{"formula": "InAl3Sb4", "sg": "P-4m2", "xc": "DFT (LDA)", "conventional cell volume [Å³]": 239.4, "number of atoms in the cell": 8}
{"formula": "C12H8N2Te4", "sg": "P-1, triclinic", "xc": "rVV10", "conventional cell volume [Å³]": 342.3, "number of formula units Z": 1}
{"formula": "TaPtSi", "sg": "Pnma, orthorhombic", "xc": "PET-OMAD-S (machine-learned potential)", "conventional cell volume (Z = 4) [Å³]": 178.9}
{"formula": "HfTiRh6In4", "sg": "Amm2", "xc": "DFT-r2SCAN", "conventional cell volume (24 atoms) [Å³]": 392.2}
{"formula": "CuPdAsS2", "sg": "Cmc21, orthorhombic", "xc": "DFT-PBE", "conventional cell volume (Z = 4) [Å³]": 361.0, "volume per atom [Å³]": 18.05}
{"formula": "HfZn8", "sg": "I4/mmm, tetragonal", "xc": "DFT-r2SCAN", "conventional cell volume [Å³]": 269.2, "number of atoms in the cell": 18}
{"formula": "W2MnFe3", "sg": "R-3m, rhombohedral", "xc": "DFT-r2SCAN", "conventional cell volume (hexagonal axes) [Å³]": 231.1, "number of atoms in the cell": 18, "volume per atom [Å³]": 12.84}
{"formula": "PdAu4In", "sg": "P-1, triclinic", "xc": "DFT-PBEsol", "conventional cell volume [Å³]": 102.4, "number of atoms in the cell": 6}
{"formula": "Zn2Hg2S3Te", "sg": "Pmmm, orthorhombic", "xc": "DFT-PBEsol", "conventional cell volume (8 atoms) [Å³]": 162.0}
{"formula": "TiV5W6", "sg": "Immm, orthorhombic", "xc": "DFT-r2SCAN", "conventional cell volume (Z = 2) [Å³]": 351.3, "volume per atom [Å³]": 14.64}
{"formula": "Li4HI3", "sg": "Pm-3m, cubic", "xc": "DFT (LDA)", "conventional cell volume (Z = 1) [Å³]": 176.7, "volume per atom [Å³]": 22.09}
{"formula": "KPrO2", "sg": "R-3m, rhombohedral", "xc": "DFT-PBEsol", "conventional cell volume (hexagonal axes, Z = 3) [Å³]": 205.0, "volume per atom [Å³]": 17.08}